We ran r2SCAN+rVV10 on K3Au3As2 (R-3m, No. 166) and found that its volume of the unit cell (hexagonal axes, Z = 3) is 642.0 Å³.
When Ac2O3 (C2/m, No. 12) is calculated with r2SCAN meta-GGA, the volume of the unit cell is 740.4 Å³ and the number of atoms in the cell is 40.
When Pt is calculated with PW91, the conventional cell volume is 63.01 Å³ and the number of atoms in the cell is 4.
We ran MS1 on Sc3As2Se (P-3m1) and found that its volume of the unit cell (Z = 1) is 124.8 Å³.
We ran optPBE-vdW on YGe2 (C2/m) and found that its cell volume V is 269.7 Å³ and its number of atoms in the cell is 12.
We ran r2SCAN meta-GGA on Zr7AlN2 (Fm-3m) and found that its cell volume (40 atoms) is 737.7 Å³.
When Li8Pb3 (C2/m) is calculated with SevenNet-0 (machine-learned potential), the cell volume V is 421.1 Å³, the number of atoms in the cell is 22 and the volume per atom is 19.14 Å³.
When PbSnSe2 (P21/m) is calculated with rev-vdW-DF2, the unit cell volume (8 atoms) is 223.7 Å³.
When Ti3AlH3 (Pm-3n, No. 223) is calculated with r2SCAN meta-GGA, the unit cell volume is 148.5 Å³ and the number of atoms in the cell is 14.
When TlIn2PuI6 (R3, No. 146) is calculated with r2SCAN+U, the volume of the unit cell (hexagonal axes, Z = 3) is 1432 Å³.
When CsLuTe2 (R-3m, No. 166) is calculated with DFT (PBEsol), the conventional cell volume (hexagonal axes, 12 atoms) is 438.8 Å³ and the volume per atom is 36.57 Å³.
We ran r2SCAN+rVV10 on BaTaO2(OH)3 (P1, No. 1) and found that its volume of the unit cell (10 atoms) is 107.2 Å³.